1. MnFePtCo (P4mm): MACE-MPA-0 (machine-learned potential) (remark: doubtful: it relaxed to a cell whose proportions differ from the given one's by over 8%) volume of the conventional unit cell (4 atoms) 52.98 Å³